Compound  Space group  Functional  Remark  Result
SrSn₂Se₄  Fdd2  HSE06+D3  it relaxed far from the starting structure  unit-cell volume (Z = 32) 6288 Å³
zinc metatitanate  Cmc2₁  GGA-PBEsol  -  unit-cell volume (20 atoms) 209.4 Å³
InAl₂Sb₃  Cmc2₁  r2SCAN meta-GGA  -  unit-cell volume (24 atoms) 748.1 Å³; volume per atom 31.17 Å³
AlSbSiS  P3m1  optB86b-vdW  -  unit-cell volume (Z = 1) 102.1 Å³; volume per atom 25.53 Å³
SrPbSSe  P4/mmm  r2SCAN meta-GGA  -  unit-cell volume 114.8 Å³; number of formula units Z 1
GaAl2N3  P3m1  r2SCAN meta-GGA  -  unit-cell volume (Z = 1) 64.49 Å³
SrMg2In3Pd2  Cm  r2SCAN meta-GGA  -  unit-cell volume (16 atoms) 366.3 Å³
Sr₂SnTe₃  Immm  PET-OMAD-S (machine-learned potential)  -  unit-cell volume 414.9 Å³; number of atoms in the cell 12; volume per atom 34.58 Å³